Computed values

With DFT (LDA), we obtain for O3 Pb1 Sn1 [R-3] a volume of the conventional unit cell (hexagonal axes, Z = 6) of 475.3 Å³ and a volume per atom of 15.84 Å³.
Calculations on Cs2S [P63/mmc] with PW91 yield a unit cell volume of 233.4 Å³, a number of atoms in the cell of 6 and a volume per atom of 38.90 Å³.